* amorphous In16Ge12Te72: r²SCAN (remark: a learned potential made the glass) static k value 29.867
* GaInCu₂O₄ (P3̄m1), In antisite on the Ga site, growth conditions most conducive to defect formation: r2SCAN with HSE06 band edges (remark: Its formation energy is below zero at every Fermi level, so either the crystal takes up this defect in bulk, or a competing phase that would limit it isn't listed) midgap formation energy -0.30 eV
* TaAs (I4₁md), substitutional In on the Ta site, 1 in every 18 substituted: r²SCAN unit-cell edge length a 3.461 angstrom, cell parameter along the c axis 11.75 angstrom, average distance from the impurity site to the 6 nearest atoms 2.727 angstrom, volume change per atom 1.341 %
* Al₁₁Ag₃O₁₈ (C2/m): r²SCAN volume per atom 10.1 Å^3/atom
* Pt₂CoTi₃ (P4/mmm): r2SCAN + spin-orbit coupling spin magnetisation 0.29 T
* NbCuK₂S₄ (Fddd): r2SCAN+rVV10 energy above the hull (EAH) 0.0 meV/atom, cohesive energy Ec 4.36 eV atom⁻¹, D_calc 2.94 g/cm3
* Y3Cr8Al28 (C2/m): r²SCAN density of electronic states at εF 0.36 per eV per atom
* Al₂ScYC₂O₂ (R3̄m): r²SCAN elastic shear modulus 115 GPa, tensile modulus 283 GPa